Simulation summary

Formula & Symmetry & Method & Remark & Result \\
\hline
Li$_{6}$SiWO$_{8}$ & Pm & PET-OMAD-S (machine-learned potential) & - & volume of the conventional unit cell 168.3 Å³; number of atoms in the cell 16 \\
MgIn2SnAs4 & I-42m & HSEsol & - & unit cell volume 437.0 Å³; number of atoms in the cell 16 \\
AgCuCl$_{2}$ & P$\bar{4}$m2 & PBE+D3 & doubtful: it relaxed to a cell whose proportions differ from the given one's by over 8% & cell volume 79.24 Å³; number of formula units Z 1 \\
Sr$_{6}$CoRuSi & P6$_{3}$/mmc & r²SCAN & - & volume of the unit cell (18 atoms) 726.3 Å³ \\
SrCaSeS$_{3}$ & Aem2 & SevenNet-l3i5 (machine-learned potential) & - & unit cell volume 564.8 Å³; number of formula units Z 4 \\
MnFe3PtNi3 & P4mm & SevenNet-0 (machine-learned potential) & - & unit cell volume (8 atoms) 96.92 Å³ \\
KSrRhH$_{6}$ & F$\bar{4}$3m & r2SCAN+D3(BJ)-ATM & - & unit-cell volume 453.8 Å³; number of atoms in the cell 36; volume per atom 12.61 Å³ \\
MgCdZn$_{2}$S$_{4}$ & I$\bar{4}$2m & vdW-DF2 & - & cell volume V (16 atoms) 377.1 Å³; volume per atom 23.57 Å³ \\
InNbO4 & P2/c & LDA & - & unit cell volume (12 atoms) 140.8 Å³ \\
LaNi$_{4}$Cu & Cmmm & PBEsol & - & volume of the unit cell 166.8 Å³; number of formula units Z 2 \\
LaZn$_{2}$GaGe & Imm2 & PET-MAD-S 1.6 (machine-learned potential) & - & unit cell volume 194.5 Å³; number of atoms in the cell 10 \\
NaNbS$_{2}$ & P$\bar{6}$m2 & r²SCAN & - & unit cell volume 71.99 Å³; number of atoms in the cell 4 \\
chalcopyrite AgAlS$_{2}$ & - & LAK & - & unit cell volume 354.2 Å³; number of formula units Z 4 \\
BaMg2Ag3 & I4/mmm & r²SCAN & - & unit-cell volume 634.6 Å³; number of atoms in the cell 24 \\
Ni$_{3}$S$_{4}$ & Fd$\bar{3}$m & LDA & - & unit cell volume (Z = 8) 781.6 Å³ \\
SnSe & P2$_{1}$/m & rev-vdW-DF2 & - & volume of the conventional unit cell (4 atoms) 106.9 Å³ \\
SrBiO3 & P21/c & r2SCAN-L & - & unit-cell volume 312.7 Å³; number of formula units Z 4 \\
HfMo$_{2}$N$_{4}$W & C2/m, #12 & PBE & - & unit cell volume (16 atoms) 169.1 Å³ \\
Ta$_{2}$Nb$_{4}$As$_{3}$N$_{3}$ & Cm & PET-OMAD-S (machine-learned potential) & - & cell volume V 333.6 Å³; number of atoms in the cell 24 \\
AgO & P2$_{1}$/c & PBE & - & unit cell volume 114.5 Å³; number of atoms in the cell 8; volume per atom 14.31 Å³ \\
MgMn$_{2}$O$_{4}$ & Fddd & PBE & - & cell volume V 625.8 Å³; number of atoms in the cell 56; volume per atom 11.17 Å³ \\
Ca$_{4}$Au & Fdd2 & r²SCAN & - & unit cell volume 1538 Å³; number of formula units Z 8; volume per atom 38.44 Å³ \\
HgCd4S2Te3 & R3m & r²SCAN & - & unit cell volume (hexagonal axes) 935.7 Å³; number of formula units Z 3; volume per atom 31.19 Å³ \\
La$_{2}$SiP & Cmcm & HSE06 & - & cell volume 432.6 Å³; number of formula units Z 4 \\